{"compound": "Ti6IrPt", "space_group": "Pm-3, No. 200", "method": "r2SCAN meta-GGA", "cell volume V [Å³]": 126.0, "number of atoms in the cell": 8}
{"compound": "LaScTa2O8", "space_group": "Cm, No. 8", "method": "DFT (PBEsol)", "volume of the unit cell [Å³]": 318.6, "number of formula units Z": 2, "volume per atom [Å³]": 13.28}
{"compound": "SrCu2Ga3", "space_group": "Cmcm, No. 63", "method": "r2SCAN meta-GGA", "cell volume (24 atoms) [Å³]": 428.4}
{"compound": "SnPb6Si", "space_group": "P3m1, No. 156", "method": "optB88-vdW", "cell volume V [Å³]": 323.4, "number of formula units Z": 1}
{"compound": "HfTiO4", "space_group": "Pmn21, No. 31", "method": "PET-OMAD-S (machine-learned potential)", "volume of the unit cell [Å³]": 221.9, "number of atoms in the cell": 12}
{"compound": "ScPdPtGa", "space_group": "F-43m, No. 216", "method": "DFT (PBE)", "cell volume V [Å³]": 261.9, "number of formula units Z": 4, "volume per atom [Å³]": 16.37}
{"compound": "LaCoC", "space_group": "P21/c, No. 14", "method": "SevenNet-0 (machine-learned potential)", "unit cell volume (Z = 4) [Å³]": 192.6}
{"compound": "CdHgS2", "space_group": "P-4m2", "method": "DFT (PBE)", "unit cell volume (4 atoms) [Å³]": 106.2}
{"compound": "Gd4Ni6Al23", "space_group": "C2/m, No. 12", "method": "r2SCAN meta-GGA", "cell volume (66 atoms) [Å³]": 1076, "volume per atom [Å³]": 16.30}
{"compound": "Zr4PtAg", "space_group": "P4/mmm", "method": "PET-OMat-S (machine-learned potential)", "unit cell volume (Z = 1) [Å³]": 125.4}
{"compound": "YZrSi2", "space_group": "Amm2, No. 38", "method": "r2SCAN meta-GGA", "unit-cell volume [Å³]": 156.3, "number of atoms in the cell": 8}
{"compound": "Rb2Se", "space_group": "P63mc, No. 186", "method": "DFT (PBE)", "conventional cell volume [Å³]": 525.2, "number of atoms in the cell": 12, "volume per atom [Å³]": 43.77}
{"compound": "Li4Cr3O8", "space_group": "F222", "method": "r2SCAN meta-GGA", "volume of the conventional unit cell [Å³]": 530.4, "number of atoms in the cell": 60}
{"compound": "Sc2YAl2N5", "space_group": "R3m, No. 160", "method": "SevenNet-0+D3(BJ) (machine-learned potential)", "volume of the conventional unit cell (hexagonal axes, 30 atoms) [Å³]": 321.5}
{"compound": "BiSc3O6", "space_group": "P2/c, No. 13", "method": "r²SCAN+rVV10", "cell volume V (Z = 4) [Å³]": 510.4}
{"compound": "BiSbV2O8", "space_group": "I-4", "method": "r2SCAN meta-GGA", "volume of the conventional unit cell (24 atoms) [Å³]": 296.7, "volume per atom [Å³]": 12.36}